DFT results

Calculations on Ge$_2$Sb$_2$Se$_5$ (Cm, no. 8) with DFT-r2SCAN yield a unit-cell volume (Z = 2) of 480.1 Å³ and a volume per atom of 26.67 Å³. Calculations on D022 vanadium trialuminide (I4/mmm, no. 139) with DFT-r2SCAN yield a conventional cell volume of 115.5 Å³ and a number of formula units Z of 2. Calculations on Hf$_3$ZrN$_4$ (C2/m, no. 12) with PET-OMat-S (machine-learned potential) yield a unit cell volume of 188.4 Å³ and a number of formula units Z of 2. With DFT-PBE, we obtain for Ti$_2$V$_2$Si$_3$Hf (Pm, no. 6) a cell volume of 119.8 Å³ and a number of atoms in the cell of 8. Calculations on Ga$_4$GeSb$_2$Te (I$\bar{4}$2m, no. 121) with MACE-MPA-0 (machine-learned potential) yield a unit cell volume (16 atoms) of 457.7 Å³. With r2SCAN+rVV10, we obtain for C$_2$H$_6$N$_8$O$_5$ (P$\bar{1}$, no. 2) a unit-cell volume (Z = 2) of 386.8 Å³. With DFT-PBE, we obtain for B1 lithium hydride a cell volume V (Z = 4) of 65.33 Å³. With DFT-PBEsol, we obtain for Zr$_2$CoGe (P2$_1$/m, no. 11) a volume of the conventional unit cell of 138.3 Å³ and a number of atoms in the cell of 8.